| crystal | space group | method | result |
|---|---|---|---|
| Ga2Os | Fddd | r2SCAN | unit cell volume (24 atoms) 339.1 Å³ |
| MgTe | F-43m | rMS-RPBEl | unit cell volume (Z = 4) 280.2 Å³ |
| Heusler Ru2MnSi | Fm-3m | OFR2 | unit-cell volume 200.8 Å³; number of formula units Z 4 |
| Cu2NbTiSi4 | P4mm | WC | unit cell volume 109.2 Å³; number of atoms in the cell 8 |
| Bi3La | I4/mmm | r2SCAN | cell volume 254.1 Å³; number of formula units Z 2 |
| SnCuPtMg | F-43m | PET-OMAD-S (machine-learned potential) | unit cell volume (16 atoms) 258.1 Å³ |
| La2AsSb | P4/mmm | PBEsol | unit cell volume (4 atoms) 124.5 Å³ |
| ceria (CeO2) | Fm-3m | PBE | unit cell volume 164.3 Å³; number of atoms in the cell 12 |